[r²SCAN] Ge3SiC (space group Ima2): cell volume V (Z = 4) = 358.2 Å³
[GGA-PBE] alpha-quartz germanium(IV) oxide (space group P3_121): cell volume V (Z = 3) = 129.3 Å³
[GGA-PBE] tetragonal nickel disilicide (space group I4/mmm): cell volume V = 77.08 Å³, number of formula units Z = 2
[r2SCAN+D3(BJ)-ATM] monoclinic LiCuGa2Se2S2 (space group C2): cell volume V = 324.9 Å³, number of formula units Z = 2
[PET-OMat-S (machine-learned potential)] monoclinic Ni8Sb2P (space group C2/m): cell volume V = 281.0 Å³, number of formula units Z = 2
[PET-OMat-S (machine-learned potential)] rhombohedral NbW (space group R-3m): cell volume V (hexagonal axes, 24 atoms) = 410.2 Å³
[vdW-DF-C09] tetragonal In5P3Sb2 (space group I-4m2): cell volume V = 591.0 Å³, number of formula units Z = 2
[PET-OMat-S (machine-learned potential)] rhombohedral Mg4ZnCd3Te8 (space group R3m): cell volume V (hexagonal axes) = 1658 Å³, number of formula units Z = 3
[rigid-ion Morse (force field)] tetragonal Ba3GeO5 (space group I4/mcm): cell volume V (36 atoms) = 635.0 Å³
[SevenNet-0 (machine-learned potential)] PdCuTe4 (space group P2/m): cell volume V = 151.8 Å³, number of atoms in the cell = 6
[vdW-DF-cx] monoclinic TiAs2Se2S3 (space group C2): cell volume V (16 atoms) = 352.6 Å³, volume per atom = 22.04 Å³
[r2SCAN+rVV10] Cs2LiAlSb2 (space group Ibam): cell volume V = 817.9 Å³, number of atoms in the cell = 24, volume per atom = 34.08 Å³
[LAK] orthorhombic strontium indium oxide (space group Pnma): cell volume V (Z = 4) = 383.3 Å³
[r2SCAN+rVV10] PbAuF4 (space group P-1): cell volume V (12 atoms) = 190.2 Å³
[r²SCAN] tetragonal CuBeTiPN4 (space group I-4): cell volume V = 153.6 Å³, number of formula units Z = 2, volume per atom = 9.600 Å³
[r2SCAN+U+rVV10] monoclinic NiH2I2 (space group C2/m): cell volume V = 241.2 Å³, number of formula units Z = 2, volume per atom = 24.12 Å³
[GGA-PBE] tetragonal Sr2VNbO6 (space group P4/mmm): cell volume V = 126.2 Å³, number of formula units Z = 1
[r2SCAN+SOC] orthorhombic Ca4Ag3AuSb4 (space group Imm2): cell volume V = 616.5 Å³, number of formula units Z = 2
[r²SCAN] wurtzite BeTe (space group P63mc): cell volume V (4 atoms) = 90.56 Å³
[r²SCAN] orthorhombic NbSbO4 (space group Pna2_1): cell volume V (24 atoms) = 327.4 Å³, volume per atom = 13.64 Å³
[OFR2] InGaAl2P4 (space group P-42m): cell volume V = 171.7 Å³, number of atoms in the cell = 8
[r²SCAN] rhombohedral LaPd4GaAl2 (space group R-3m): cell volume V (hexagonal axes) = 427.0 Å³, number of atoms in the cell = 24
[PBE+D3(BJ)] monoclinic SnGeS2Se2 (space group Pm): cell volume V (6 atoms) = 134.6 Å³
[LAK] BaSrAgBi (space group F-43m): cell volume V = 595.6 Å³, number of formula units Z = 4